Simulation summary

DFT (r2SCAN) predicts that La$_{3}$Rh$_{4}$Ga$_{2}$Si$_{2}$ (Immm) has a mean Bader charge (La) of 1.52 e, a mean Bader charge (Rh) of -1.11 e, a mean Bader charge (Ga) of -0.53 e and a mean Bader charge (Si) of 0.46 e.
DFT (r2SCAN) predicts that Au2PbBi (Amm2) has a mean Bader charge (Au) of -0.57 e, a mean Bader charge (Pb) of 0.61 e and a mean Bader charge (Bi) of 0.53 e.
DFT (r2SCAN) gives V$_{12}$Ge$_{3}$As (Pmmm) a mean Bader charge (V) of 0.47 e, a mean Bader charge (Ge) of -1.39 e and a mean Bader charge (As) of -1.50 e.
DFT (r2SCAN) gives RbNaN$_{4}$ (I4$_{1}$/amd) a mean Bader charge (Rb) of 0.82 e, a mean Bader charge (Na) of 0.90 e and a mean Bader charge (N) of -0.43 e.
DFT (r2SCAN) gives B19 TiAu (Pmma) a mean Bader charge (Ti) of 1.32 e and a mean Bader charge (Au) of -1.32 e.
DFT (r2SCAN) predicts that Ca2Pd4Ga5 (Fmmm) has a mean Bader charge (Ca) of 1.42 e, a mean Bader charge (Pd) of -0.83 e and a mean Bader charge (Ga) of 0.10 e.
r2SCAN+rVV10 predicts that TlBaZnBr5 (C2/c) has a mean Bader charge (Tl) of 0.73 e, a mean Bader charge (Ba) of 1.57 e, a mean Bader charge (Zn) of 1.04 e and a mean Bader charge (Br) of -0.67 e.
r2SCAN+rVV10 gives C30H24N6 (P-1) a mean Bader charge (C) of 0.20 e, a mean Bader charge (H) of 0.06 e and a mean Bader charge (N) of -1.26 e.
r2SCAN+rVV10 gives Ag2ZnBr2Cl2 (Pmn21) a mean Bader charge (Ag) of 0.53 e, a mean Bader charge (Zn) of 1.10 e, a mean Bader charge (Br) of -0.49 e and a mean Bader charge (Cl) of -0.59 e.
r2SCAN+rVV10 predicts that Cs$_{2}$AgCl$_{3}$ (Pnma) has a mean Bader charge (Cs) of 0.86 e, a mean Bader charge (Ag) of 0.52 e and a mean Bader charge (Cl) of -0.75 e.
DFT (r2SCAN) gives Pd$_{3}$PtAu (P2$_{1}$/c) a mean Bader charge (Pd) of 0.09 e, a mean Bader charge (Pt) of -0.16 e and a mean Bader charge (Au) of -0.10 e.
DFT (r2SCAN) gives Ca$_{2}$Rh$_{3}$As$_{4}$ (Fmmm) a mean Bader charge (Ca) of 1.45 e, a mean Bader charge (Rh) of -0.43 e and a mean Bader charge (As) of -0.40 e.
r2SCAN+U predicts that KFe(NO$_{3}$)(PO$_{4}$) (P$\bar{1}$) has a mean Bader charge (K) of 0.91 e, a mean Bader charge (Fe) of 2.01 e, a mean Bader charge (P) of 3.88 e, a mean Bader charge (N) of 0.88 e and a mean Bader charge (O) of -1.10 e.
DFT (r2SCAN) predicts that Ba$_{4}$Os$_{6}$O$_{18}$Cl (I23) has a mean Bader charge (Ba) of 1.66 e, a mean Bader charge (Os) of 2.19 e, a mean Bader charge (O) of -1.06 e and a mean Bader charge (Cl) of -0.77 e.
DFT (r2SCAN) gives Ba$_{2}$SrLaO$_{4}$ (P2/m) a mean Bader charge (Ba) of 1.26 e, a mean Bader charge (Sr) of 1.50 e, a mean Bader charge (La) of 1.92 e and a mean Bader charge (O) of -1.49 e.
r2SCAN+rVV10 gives Rb$_{5}$AuOBr$_{2}$ (Cmcm) a mean Bader charge (Rb) of 0.79 e, a mean Bader charge (Au) of -0.79 e, a mean Bader charge (O) of -1.49 e and a mean Bader charge (Br) of -0.84 e.
DFT (r2SCAN) gives Mo$_{2}$Ni$_{3}$Pt$_{3}$ (Immm) a mean Bader charge (Mo) of 0.72 e, a mean Bader charge (Ni) of 0.18 e and a mean Bader charge (Pt) of -0.66 e.
r2SCAN+U predicts that KMn$_{3}$FeO$_{8}$ (Cm) has a mean Bader charge (K) of 0.88 e, a mean Bader charge (Mn) of 2.02 e, a mean Bader charge (Fe) of 1.93 e and a mean Bader charge (O) of -1.11 e.
r2SCAN+rVV10 predicts that C$_{24}$H$_{34}$Cl$_{2}$N$_{4}$NiO$_{4}$P$_{2}$S$_{4}$ (P$\bar{1}$) has a mean Bader charge (N) of -1.49 e, a mean Bader charge (H) of 0.07 e, a mean Bader charge (Ni) of 0.76 e, a mean Bader charge (C) of 0.18 e, a mean Bader charge (P) of 3.34 e and a mean Bader charge (O) of -1.37 e.
DFT (r2SCAN) gives Na$_{5}$Tb$_{4}$Si$_{4}$O$_{16}$F (I$\bar{4}$) a mean Bader charge (Na) of 0.89 e, a mean Bader charge (Tb) of 2.25 e, a mean Bader charge (Si) of 3.30 e, a mean Bader charge (O) of -1.61 e and a mean Bader charge (F) of -0.85 e.
DFT (r2SCAN) gives Zr$_{2}$FeIr$_{3}$ (R$\bar{3}$m) a mean Bader charge (Zr) of 1.69 e, a mean Bader charge (Fe) of 0.42 e and a mean Bader charge (Ir) of -1.27 e.
r2SCAN+rVV10 gives LaY$_{5}$Te$_{6}$ (C2/m) a mean Bader charge (La) of 1.41 e, a mean Bader charge (Y) of 1.64 e and a mean Bader charge (Te) of -1.60 e.
DFT (r2SCAN) predicts that Cu$_{3}$Au$_{2}$Si (Cm) has a mean Bader charge (Cu) of 0.19 e, a mean Bader charge (Au) of -0.57 e and a mean Bader charge (Si) of 0.56 e.
DFT (r2SCAN) predicts that Sr$_{3}$Au$_{3}$In$_{8}$ (Immm) has a mean Bader charge (Sr) of 1.39 e, a mean Bader charge (Au) of -1.06 e and a mean Bader charge (In) of -0.12 e.